At the r2SCAN+U level, Cs2LiNpCl6 in Fm-3m shows a saturation magnetisation μ_0M_s of 0.15 T. At the r2SCAN shifted to the HSE06 gap level, IrPbBa$_2$O$_6$ in C2/m shows a refractive index extrapolated to infinite wavelength of 2.92, a high-frequency dielectric constant ε$_∞$ of 8.54, a RI at 589 nm of 2.14, a birefringence in the long-wavelength limit of 0.146, an optical birefringence at 589 nm of 0.669 and a photon energy hν at the 1 per micron onset of direct absorption of 1.00 eV.